At the DFT (LDA) level, the (100) Cd4PbTe5 surface [Imm2, No. 44] (6.9-Å-thick slab) shows a surface ionization energy of 5.21 eV.
At the DFT-r2SCAN level, Al12Cu12Li5 [I-43m, No. 217] shows a volume of 13.5 Å³ per atom.
At the r²SCAN+rVV10 level, Sn3Sb2As [I4/mmm, No. 139] shows a field gradient Vzz (Sb) of -0.69 ×10²¹ V/m², a field gradient's asymmetry (Sb) of 0.00, a quadrupole coupling size (Sb) of 9.02 MHz, a highest NQR line (Sb) of 2.71 MHz, a field gradient Vzz (As) of 2.86 ×10²¹ V/m² and a field gradient's asymmetry (As) of 0.00.
At the r²SCAN+rVV10 level, ZrC2O5 [P-1, No. 2] shows a formation energy of -2.11 eV per atom.
According to r²SCAN+rVV10 with HSE06 band edges, F on Te's site in CsErCdTe3 [Cmcm] (site 8f at 0 0.38 0.54) (remark: further charges may be stable) has an emission width at 300 K (hole capture at charge -1) of 0.46 eV.
At the r²SCAN+rVV10 level, C14H12BrN5O2 [P-1, No. 2] shows a distance to the next valence band of 0.14 eV.
At the r²SCAN+rVV10 level, SnTiNa2Cl8 [P2/m, No. 10] shows an electron density of states mass of 6.0 m_e, an effective density of conduction states at 300 K of 3.7e+20 per cm³, a distance to the next conduction band of 0.09 eV, a hole mass of 0.42 m_e, a hole density of states mass of 1.2 m_e and an effective density of valence states at 300 K of 3.5e+19 per cm³.
At the DFT (LDA) level, VF2Cl2 [P2/c, No. 13] (pressure: 6 GPa) shows a net magnetic moment of 0.20 μB per atom.
At the r²SCAN+U level, SnInCo2O6 [R3, No. 146] shows an energy above hull of 62 meV/atom, a density of 6.80 g/cm³ and a formation energy with spin-orbit coupling of -1.592 eV/atom.
At the r²SCAN+rVV10 level, a rhombohedral Ba2PCl (10-14)/orthorhombic TlF3 (010) stack shows a work of separation of 1.40 J/m² and a shortest distance across of 2.50 Å.
According to DFT-PBEsol, AlNi6Te2 [I4mm, No. 107] has a formation energy of -0.31 eV per atom.
According to DFT-r2SCAN, HgK2GeO4 [I-4, No. 82] has an energy above hull of 28 meV/atom, a cohesive energy of 3.70 eV/atom, a density of 5.16 g/cm³ and a formation energy with spin-orbit coupling of -1.522 eV/atom.
According to DFT-r2SCAN, La2WO6 [Pmn21] has a bulk over shear modulus of 2.61, a longitudinal sound speed of 5.34 km/s, a transverse sound speed of 2.69 km/s, a mean sound speed of 3.02 km/s, a Debye temperature of 363 K and a minimum lattice thermal conductivity of 0.98 W/(m K).
At the DFT-r2SCAN level, Li8TlBi2InO12 [P2] shows a formation energy of -1.64 eV per atom.
According to DFT-r2SCAN, Ti2SrO5 [Cmcm, No. 63] has an elastic constant (C44) of 64.7 GPa, an elastic constant (C55) of 103 GPa and an elastic constant (C66) of 60.9 GPa.
At the r²SCAN shifted to the HSE06 gap level, CuYS2 [Pnma, No. 62] shows a calculated onset above band gap of 0.28 eV, an onset of direct absorption at 10 per μm of 3.27 eV, a direct absorption at 589 nm of 0.00 per μm and an efficiency of an ideal solar cell 0.5 μm thick by direct absorption of 4.8 %.
At the DFT-r2SCAN level, Ru2MnMg [P4/mmm, No. 123] shows a colour CIELAB (L*) of 83, a colour CIELAB (a*) of -2, a colour CIELAB (b*) of 2 and a colour CIELAB (C*) of 3.
According to r²SCAN+rVV10, a neutral Er vacancy in Er2RhSi3 [P63/mmc] (Er-rich) has a formation energy of 4.75 eV.
According to r²SCAN+rVV10 and r²SCAN, Al2GaBiSe6 [C2/c, No. 15] has a strongest infrared line of 411 cm-1, a strongest infrared line's intensity of 949 km/mol, a total infrared intensity of 2914 km/mol and a highest polar longitudinal frequency of 444 cm-1.
At the r²SCAN+U and HSE06 level, PdMn2Cs4F12 [I41/amd, No. 141] shows a strongest infrared line of 586 cm-1, a strongest infrared line's intensity of 898 km/mol, a total infrared intensity of 3897 km/mol and a highest polar longitudinal frequency of 647 cm-1.
According to DFT-r2SCAN, Cr2Pt8P [P4/mmm] has a wavelength (dip in reflectance) of 540 nm and a reflectance (dip in reflectance) of 60 %.
At the DFT-r2SCAN level, Mn5Ga3 [Cmmm] shows a shear modulus of 55 GPa and a Young's modulus of 135 GPa.
According to r²SCAN0+SOC, ZnCsP [P-6m2, No. 187] (uniaxial strain ∥ [1-100]: -0.8%) has a calculated smallest direct gap of 2.352 eV, an energy relative to the unstrained cell of 0.533 meV/atom and a uniaxial stress, positive in tension of -0.760 GPa.
At the DFT-r2SCAN level, the (11-21) In3CuPd2La3 surface [P-62m, No. 189] (a half-occupied layer of CuIn termination above 2 Pd) shows a work function of 3.52 eV.
According to Boltzmann equation in r²SCAN, AgCuHgSnTe4 [I-4] (remark: without scattering by electrons) has a ratio of the best direction's lattice thermal conductivity to the worst's at 300 K by the Boltzmann equation in r2SCAN of 1.11, a lattice thermal conductivity in its worst direction at 300 K by the Boltzmann equation in r2SCAN of 1.39 W/(m K) and a mean lattice thermal conductivity in r2SCAN at 300 K of 1.5 W/(m K).
At the r²SCAN+U level, Ca3Mg2FeC6O18 [P-1, No. 2] shows an elastic constant (C45) of 8.1 GPa, an elastic constant (C46) of 5.2 GPa and an elastic constant (C56) of 23.6 GPa.
At the DFT-HSE06 level, Mg vacancy in Mg2SeS [P3m1] (site 1a at 0 0 0) shows a transition level above valence band (-1/-2) of 1.52 eV and a transition level below conduction band (-1/-2) of 2.33 eV.
At the r²SCAN+rVV10 level, the RuAl (110)/BaF2 (111) (fluorite type) interface (remark: this method failed a lab check: a work of adhesion's change between two substrates) shows a work of separation of 0.57 J/m², a work of adhesion (at most twice the metal's surface energy) of 0.57 J/m² and a contact angle of 142 degrees.
According to DFT-r2SCAN, Pt5Ca2Ge3 [Ibam, No. 72] has an interband ε2 (3 eV) of 10 and an interband ε2 (5 eV) of 6.6.
At the DFT-r2SCAN level, Ti5GeSb3 [P63/mcm, No. 193] shows a formation energy of -0.63 eV per atom.
At the r²SCAN+rVV10 level, Sr3OTe2 [C2/c] shows an electron density of states mass of 1.2 m_e, an effective density of conduction states at 300 K of 3.2e+19 per cm³, a distance to the next conduction band of 0.06 eV, a hole mass of 1.6 m_e, a hole density of states mass of 2.6 m_e and an effective density of valence states at 300 K of 1.1e+20 per cm³.
At the DFT-r2SCAN level, Ga4Ba [I4/mmm, No. 139] (remark: metallic, and in good metals electrons carry most of the heat) shows an electronic thermal conductivity by Wiedemann Franz at 300 K of 34 W/(m K), a bulk over shear modulus of 1.46, a longitudinal sound speed of 4.09 km/s, a transverse sound speed of 2.45 km/s, a mean sound speed of 2.71 km/s, a Debye temperature of 286 K and a minimum lattice thermal conductivity of 0.63 W/(m K).